DFT results

Crystal, Space group, Theory, Remark, Result
FeRuRh₈Ni₂, #8, DFT-PBEsol, another spin order may be lower, magnetic moment per formula unit 5.28 μB
V5C2, P-1, DFT-r2SCAN, -, net moment per formula unit 0.00 μB
Li5GaN4, I-4m2, DFT-r2SCAN, -, total magnetic moment 0.00 μB/formula unit
Y₄ThN₅, #87, r²SCAN+rVV10, -, net magnetic moment per formula unit 0.00 μB